Computed values

crystal; symmetry; theory; result
Zr6PtZn; Pm-3; HSE06; "unit-cell volume 163.5 Å³; number of atoms in the cell 8"
ErZn12; I4/mmm, No. 139; r²SCAN; "unit-cell volume (Z = 2) 389.2 Å³; volume per atom 14.97 Å³"
MnTiNbAu; P4mm; PET-OMat-S (machine-learned potential); "unit-cell volume (Z = 1) 65.60 Å³; volume per atom 16.40 Å³"
CrSiTeO7; P1; r²SCAN+rVV10; unit-cell volume (60 atoms) 728.4 Å³
ScTi5N4; P-1, No. 2; PBEsol; "unit-cell volume 231.6 Å³; number of formula units Z 2"
Ti4N4Cl3Br; Fmm2; r²SCAN+D3(BJ)-ATM; unit-cell volume (48 atoms) 826.8 Å³
Mg2RhIr; Fm-3m, No. 225; r²SCAN; "unit-cell volume 236.2 Å³; number of formula units Z 4"
SrLa8Zr7N16; P-1, No. 2; r²SCAN; "unit-cell volume 481.3 Å³; number of formula units Z 1"